Simulation summary

formula  symmetry  functional  result
Ba2PtZnN  P4/mmm  SevenNet-l3i5 (machine-learned potential)  unit cell volume 128.0 Å³; number of atoms in the cell 5
MoAgGa2  P4/mmm  DFT (LDA)  unit cell volume (Z = 1) 58.77 Å³; volume per atom 14.69 Å³
W8AlC3  P422  MS-PBEl  unit cell volume 152.0 Å³; number of formula units Z 1
Li2ZrN2  P-3m1  rev-vdW-DF2  unit cell volume (Z = 1) 50.50 Å³
MgHfCo2  Fm-3m  WC  unit cell volume (Z = 4) 223.2 Å³; volume per atom 13.95 Å³
L21 TiCu2Al  -  DFT-PBEsol  unit cell volume 211.8 Å³; number of formula units Z 4
TaW3  Fm-3m  LAK  unit cell volume (Z = 4) 267.2 Å³
Ti5P6  Cmmm  DFT-PBEsol  unit cell volume 331.7 Å³; number of formula units Z 2
Pt2Te  P63/mmc  PET-OMat-S (machine-learned potential)  unit cell volume (Z = 2) 119.7 Å³
SnHgSeTe  Pm  DFT (LDA)  unit cell volume (4 atoms) 106.3 Å³
RbNbI5Cl  P1  DFT-PBEsol  unit cell volume (Z = 1) 302.3 Å³
Mn2CuNiIn8  P422  DFT-PBE  unit cell volume (12 atoms) 243.2 Å³
nordenskiöldine (CaB2SnO6)  -  PET-OMAD-S (machine-learned potential)  unit cell volume (hexagonal axes) 329.6 Å³; number of atoms in the cell 30; volume per atom 10.99 Å³
TiPdPtGa  F-43m  DFT-PBEsol  unit cell volume 237.3 Å³; number of formula units Z 4
CuBaH3  Pm-3m  SevenNet-0 (machine-learned potential)  unit cell volume (Z = 1) 62.06 Å³; volume per atom 12.41 Å³
NbV2  Fd-3m  DFT-PBE  unit cell volume 366.0 Å³; number of formula units Z 8
Sr2GaTiS5  Cmc21  DFT-r2SCAN  unit cell volume (Z = 4) 805.7 Å³
Mn3Co2  C2/c  MACE-MPA-0 (machine-learned potential)  unit cell volume (Z = 4) 211.3 Å³
Ti8N7  P-3m1  DFT-r2SCAN  unit cell volume (15 atoms) 150.4 Å³
In2AlGaTe4  I-42m  HISS  unit cell volume (16 atoms) 492.3 Å³; volume per atom 30.77 Å³
Ti2WCu  P4/mmm  SCAN  unit cell volume (4 atoms) 59.63 Å³
Ti3Pd2Pt  P4/mmm  DFT-r2SCAN  unit cell volume 92.46 Å³; number of atoms in the cell 6
matlockite PbFCl  -  PET-MAD-S 1.6 (machine-learned potential)  unit cell volume (6 atoms) 123.0 Å³; volume per atom 20.51 Å³
Ge5Se6  R-3m  rev-vdW-DF2  unit cell volume (hexagonal axes) 744.4 Å³; number of atoms in the cell 33